First-principles data

- Sr2Br3F13 [P-1], gap: own, wavelength: 589, thickness: 500: r²SCAN with independent particles and PBE0's gap, where absorption reaches 1 per μm photon energy at which the absorption coefficient reaches 1 μm⁻¹ 6.44 eV